DFT results

InZn₂AgSr in Imm2, #44 was studied in r²SCAN, where its lattice constant a equals 4.429 Å, its lattice constant b equals 4.441 Å, its lattice constant c equals 11.53 Å, its density equals 6.458 g/cm³, its mean distance to the nearest neighbour equals 2.791 Å and its shortest distance between two atoms equals 2.602 Å. Within r²SCAN, In₃PtRh₂Mg₃ in P6̄2m, #189 is found to have an electrons per atom (filled shells, Rh 4d) of 8.6, a band centre from the Fermi level (filled shells, Rh 4d) of -2.18 eV, an electrons per atom (filled shells, Pt 5d) of 9.4, a band centre from the Fermi level (filled shells, Pt 5d) of -3.48 eV, an electrons per atom (filled shells, In 5s) of 1.3 and a band centre from the Fermi level (filled shells, In 5s) of -6.13 eV. PbCs₂F₂Cl₄ in I4/mmm, #139 was studied in GGA-PBEsol, where its volume equals 29.1 Å³/atom. Fe₃Ge₂ in P6̄m2, #187 was studied in r²SCAN, where its energy of formation equals 0.03 eV/atom. Within MACE-MPA-0 (machine-learned potential), In₇Te in Fm3̄m, #225 is found to have a volume of 28.4 Å³/atom. Ba2SrNbO6 in C2/m was studied in r²SCAN, where its density equals 5.58 g/cm³. Within HSE06 + spin-orbit coupling, electrons in BaTa2O3(AsO4)2 in R-3m is found to have a highest power factor over relaxation time (300 K) of 5.5 ×10¹⁰ W/(m K² s), a highest power factor over relaxation time (600 K) of 17 ×10¹⁰ W/(m K² s) and a highest power factor over relaxation time (900 K) of 34 ×10¹⁰ W/(m K² s). Sb₂Se₂S in R3̄m, #166 was studied in r2SCAN + spin-orbit coupling (remark: The undoped crystal's own electrons and holes change the coefficient by 10 μV/K or more up to 10¹⁸ per cm³ at 300 K, up to 10¹⁹ at 600 K and up to 10²⁰ at 900 K, and the second set's often at heavier doping and lower temperature too. Those values hang on the gap, and on giving electrons and holes the same relaxation time. r2SCAN usually makes a gap too narrow. HSE06 gives these bands a gap of 0.18 eV), where its undoped Seebeck coefficient (a, 300 K) equals -55 μV/K, its undoped Seebeck coefficient (c, 600 K) equals 77 μV/K and its undoped Seebeck coefficient (c, 900 K) equals 145 μV/K. Within r2SCAN+rVV10 with HSE06 band edges, a trigonal Cs₂PtC₂(101̄0)/cubic CeO₂(110) stack is found to have a valence offset (film less substrate) of 2.66 eV and a conduction offset (film less substrate) of 0.700 eV. Within r2SCAN+U, RuNi₂NaO₆ in R3, #146 is found to have a site moments (Ru) of 1.48 μB. Within r²SCAN, Ru₂Sb₂O₇ in Fd3̄m, #227 is found to have a mean Bader charge (Ru) of 1.70 e, a mean Bader charge (Sb) of 2.10 e and a mean Bader charge (O) of -1.09 e. Within r2SCAN+U, VAmSiO₅ in P1̄, #2 is found to have a distance to the next valence band of its spin of 0.02 eV. Within r²SCAN, a (101̄4)-oriented surface of rhodochrosite (MnCO₃) in R3̄c, #167 is found to have a surface ionization energy of 5.68 eV. Within r2SCAN + spin-orbit coupling, MnCaF₅ in C2/c, #15 is found to have a magnetic anisotropy constant of 0.68 MJ/m³ and a magnetic anisotropy energy of 0.43 meV per magnetic atom. Within vdW-DF2, a Cd-on-Cu substitution (Cd_Cu) (site 3 of 3) in Cu₅Si₂S₇ in P1, #1 (1 of 10 replaced) is found to have a density of states within about 0.4 eV of the Fermi level of 0.363 states/eV per atom. A Mg–O defect pair (Mg_B–O_N) in zinc-blende BN was studied in HSE, where its binding energy (positive if they attract) (Fermi level at the valence band's top) equals 1.25 eV, its binding energy (positive if they attract) (Fermi level at mid-gap) equals 1.94 eV, its binding energy (positive if they attract) (Fermi level at the conduction band's bottom) equals 1.18 eV and its binding energy (positive if they attract) (between neutral defects) equals 6.75 eV. Within r²SCAN, Sn₂Pt₃Ge₂ in C2/m, #12 is found to have a resistivity times mean free path along worst axis of 20.6 ×10⁻¹⁶ Ω m². Within r²SCAN, TiAgF₆ in P1̄, #2 is found to have an isochoric specific heat at 298 K of 0.621 J/(g K). Within r2SCAN with HSE06 band edges, a Sn-site vacancy (V_Sn) in SnMg₂GeP₄ in I4̄, #82 (growth conditions giving the lowest defect formation energy) (remark: further charges may be stable) is found to have a formation energy with Fermi level at valence band top (charge +2) of 0.96 eV, a formation energy with Fermi level at valence band top (charge +1) of 1.62 eV, a formation energy with Fermi level at valence band top (charge 0) of 2.38 eV, a formation energy with Fermi level at valence band top (charge -1) of 4.43 eV, a formation energy with Fermi level at valence band top (charge -2) of 6.25 eV and a formation energy with Fermi level at valence band top (charge -4) of 10.99 eV. Within r²SCAN, delafossite CuScO2 in R-3m is found to have an energy of formation of -2.62 eV/atom. Within MS0, Pb₃Si₁₃ in R3m, #160 is found to have a density of states within about 0.4 eV of the Fermi level of 0.101 states/eV per atom. Within r²SCAN, ThCr2Si2-type Pd₂BaAs₂ in I4/mmm, #139 is found to have a field gradient Vzz (Ba) of -1.67 ×10²¹ V/m², a field gradient's asymmetry (Ba) of 0.00, a quadrupole coupling size (Ba) of 9.56 MHz, a highest NQR line (Ba) of 4.78 MHz, a field gradient Vzz (As) of 15.9 ×10²¹ V/m² and a field gradient's asymmetry (As) of 0.00. Interstitial H (Hᵢ) in mullite-type Al₄Bi₂O₉ was studied in DD-RSH-CAM, where its transition level above valence band (+1/-1) equals 4.38 eV and its transition level below conduction band (+1/-1) equals 0.84 eV. Within r2SCAN with HSE06 band edges, a K-site vacancy (V_K) in NbLi₄KO₅ in P1̄, #2 (remark: further charges may be stable) is found to have a zero phonon line (electron capture at charge 0) of 4.40 eV, a relaxation energy (electron capture at charge 0) of 1.51 eV, a mean phonon energy (electron capture at charge 0) of 59 meV, a lower bound on the Huang Rhys factor (electron capture at charge 0) of 25.7, a classical barrier to nonradiative capture (electron capture at charge 0) of 1.38 eV and an emission peak if radiative (electron capture at charge 0) of 2.89 eV.